DFT results

According to r²SCAN, Zr2NbRh [P4/mmm] has a density of 8.308 g/cm³, a mean distance to the nearest neighbour of 2.882 Å, a lattice constant a of 3.315 Å, a lattice constant c of 6.882 Å and a mean distance from the Rh site to its 14 nearest neighbours of 3.070 Å. According to r²SCAN, Ba3Tl2O6 [I4/mmm] has a density of 7.491 g/cm³, a mean distance to the nearest neighbour of 2.301 Å, a lattice constant a of 4.347 Å, a lattice constant c of 21.51 Å and a mean distance from the Tl site to its 5 nearest neighbours of 2.201 Å. According to r2SCAN+rVV10, MoSi2O7 [I212121] has a density of 3.19 g/cm³, an energy above competing phases of 71 meV/atom and a cohesive energy of 6.16 eV/atom. At the r²SCAN level, Hf2PSe2 [R-3m] shows a density of 8.01 g/cm³, an energy above competing phases of 17 meV/atom, a cohesive energy of 5.72 eV/atom and a states at Fermi level of 0.25 per eV per atom. At the r²SCAN level, SrTi2Si2 [I4/mmm] shows a density of 3.79 g/cm³, a cohesive energy of 4.60 eV/atom and a states at Fermi level of 0.443 per eV per atom. At the r²SCAN level, ordered BaAl0.5Ga1.5Se4 [Pm] shows a density of 4.616 g/cm³, a mean distance to the nearest neighbour of 2.545 Å, a lattice constant a of 6.276 Å, a lattice constant b of 11.47 Å, a lattice constant c of 6.512 Å and a β of the conventional cell of 118.8 °. According to r2SCAN+rVV10, amorphous Ge43Ag19Te38 (remark: a learned potential made the glass) has a density of 6.20 g/cm³. According to a learned potential, melt-quenched amorphous La0.62Si0.2Al0.18Ox has a density of 5.114 g/cm³, a number density of 65.540 atoms/nm³ and a mean coordination of the cations of 5.915. At the r²SCAN level, NaRhS2 [R-3m] shows a density of 4.47 g/cm³, an energy above competing phases of 10 meV/atom and a cohesive energy of 4.04 eV/atom. According to r2SCAN+rVV10, Ag8Cd3Sn4WSe12S4 [Cm] has a density of 5.72 g/cm³, an energy above competing phases of 126 meV/atom and a cohesive energy of 3.32 eV/atom. According to r²SCAN, CePt4 [I4/mmm] has a density of 16.58 g/cm³, a mean distance to the nearest neighbour of 2.664 Å, a lattice constant a of 6.455 Å, a lattice constant c of 4.426 Å and a mean distance from Ce to its 8 nearest neighbours of 2.936 Å. At the r²SCAN level, potassium hexafluoroantimonate (KSbF6) [Fm-3m] shows a density of 2.46 g/cm³, an energy above competing phases of 19 meV/atom and a cohesive energy of 3.84 eV/atom. Experiment gives KSbF6 (cubic, Ia-3) a density of 3.457 g/cm³. At the r2SCAN+rVV10 level, MgTe [P63/mmc] shows a density of 4.01 g/cm³, an energy above competing phases of 85 meV/atom and a cohesive energy of 3.10 eV/atom. As measured, MgTe (phase not stated) has a density of 3.86 g/cm³ (hexagonal) and a cohesive energy of 2.86 eV per atom (heats of formation). At the r²SCAN level, KNaLaNbO5 [P4/nmm] shows a density of 4.47 g/cm³, an energy above competing phases of -23 meV/atom and a cohesive energy of 5.87 eV/atom. At the r²SCAN level, Co8Al3B [P422] shows a density of 6.920 g/cm³, a mean distance to the nearest neighbour of 2.232 Å, a lattice constant a of 5.262 Å, a lattice constant c of 4.881 Å, a mean distance from B to its 10 nearest neighbours of 2.237 Å and a mean distance from Al to its 10 nearest neighbours of 2.394 Å. According to r2SCAN+rVV10, gray As [R-3m] has a density of 5.70 g/cm³, an energy above competing phases of 0 meV/atom, a cohesive energy of 3.06 eV/atom and a states at Fermi level of 0.08 per eV per atom. In the lab, it shows a density of 5.73 g/cm³ (grey, trigonal, 298 K) and a cohesive energy of 302.5 kJ/mol. According to r2SCAN+rVV10, zinc-blende GaN [F-43m] has a density of 6.15 g/cm³, an energy above competing phases of 7 meV/atom and a cohesive energy of 4.62 eV/atom. When GaN (F-43m) is measured, the density is 6.08 g/cm³ (zincblende). When GaN (P63mc) is measured, the cohesive energy is 204.8 kcal/mol. At the HSE level, Sc3O4At [P4/mmm] shows a density of 5.423 g/cm³, a mean distance to the nearest neighbour of 2.247 Å, a lattice constant a of 3.737 Å, a lattice constant c of 8.966 Å and a mean distance from the Sc site to its first shell of neighbours of 2.144 Å. According to r²SCAN, melt-quenched amorphous W0.77N0.18Si0.05 (remark: a learned potential made the glass; some cells are partly ordered) has a density of 16.6 g/cm³. At the r2SCAN+U level, RhVOF4 [P21/c] shows a density of 4.91 g/cm³, an energy above competing phases of 46 meV/atom and a states at Fermi level of 0.09 per eV per atom. According to r²SCAN, Sr2Cu3AuAs4 [P-4m2] has a density of 7.37 g/cm³. According to r²SCAN, HfIrAs [P-62m] has a density of 15.00 g/cm³, an energy above competing phases of 196 meV/atom, a cohesive energy of 6.26 eV/atom and a states at Fermi level of 0.54 per eV per atom. According to GGA-PBEsol, W2OsC [R-3m] has a density of 18.43 g/cm³, an energy above competing phases of 234 meV/atom and a states at Fermi level of 0.44 per eV per atom. According to r²SCAN, CaMg3Au [P21/m] (remark: elastically unstable) has a density of 4.31 g/cm³. According to r²SCAN, melt-quenched amorphous W0.79N0.21 (remark: a learned potential made the glass; some cells are partly ordered) has a density of 17.0 g/cm³. According to r²SCAN, MnPdZn [P4/mmm] has a density of 8.72 g/cm³, an energy above competing phases of 28 meV/atom, a cohesive energy of 3.33 eV/atom and a states at Fermi level of 0.30 per eV per atom. According to r²SCAN, Ce2RuAl [P63cm] has a density of 7.80 g/cm³. At the r²SCAN level, CdCo2P2 [I4/mmm] shows a density of 7.351 g/cm³, a mean distance to the nearest neighbour of 2.364 Å, a lattice constant a of 3.867 Å, a lattice constant c of 8.829 Å and a mean distance from the Cd site to its 16 nearest neighbours of 2.943 Å. According to r²SCAN, YPd5Al2 [I4/mmm] has a density of 8.92 g/cm³, an energy above competing phases of -36 meV/atom, a cohesive energy of 4.93 eV/atom and a states at Fermi level of 0.24 per eV per atom. At the r²SCAN level, YGaAs2 [Pmc21] shows a density of 4.83 g/cm³, an energy above competing phases of 349 meV/atom and a cohesive energy of 3.96 eV/atom. At the r2SCAN+rVV10 level, Ca6RuTe2 [P-62m] shows a density of 3.74 g/cm³. According to r2SCAN+rVV10, ZrV2S5 [P-1] has a density of 3.83 g/cm³, an energy above competing phases of 47 meV/atom, a cohesive energy of 5.32 eV/atom and a states at Fermi level of 0.22 per eV per atom.